Sr3PtTe4 (space group Pmma) / r2SCAN / unit cell volume 559.5 Å³ / number of atoms in the cell 16 / volume per atom 34.97 Å³
Ba5Nb4O15 (space group P-3m1) / HSE06 / cell volume V 343.4 Å³ / number of formula units Z 1
MgCuSSe (space group R3m) / r2SCAN+SOC / unit-cell volume (hexagonal axes, Z = 6) 516.3 Å³ / volume per atom 21.51 Å³
Au2In (space group Cmc2_1) / r2SCAN / volume of the unit cell (12 atoms) 241.2 Å³
wollastonite-type calcium metagermanate / HSE06 / volume of the unit cell (Z = 6) 437.4 Å³
HfAg5Sn2 (space group Pmm2) / r2SCAN / unit-cell volume (Z = 1) 155.6 Å³ / volume per atom 19.45 Å³
CaCd2 (space group Imma) / r2SCAN / conventional cell volume (12 atoms) 313.4 Å³ / volume per atom 26.12 Å³
Ni2BC (space group Pm) / r2SCAN / unit cell volume 31.92 Å³ / number of atoms in the cell 4 / volume per atom 7.980 Å³
W3MoS8 (space group P-6m2) / PBE+D3(BJ) / cell volume 208.4 Å³ / number of formula units Z 1 / volume per atom 17.36 Å³
Ba2ZrNbO6 (space group P4/mmm) / MACE-MPA-0 (machine-learned potential) / unit cell volume (Z = 1) 148.7 Å³
CuMn(CO3)2 (space group P2/c) / r2SCAN+U / unit cell volume 394.4 Å³ / number of formula units Z 4
PtS (space group P42/mmc) / r2SCAN / volume of the unit cell 74.71 Å³ / number of formula units Z 2